r²SCAN+rVV10 gives monoclinic Li2AcPuSe4 in P2/m a magnitude of m_s(Pu) with SOC of 4.65 Bohr magnetons.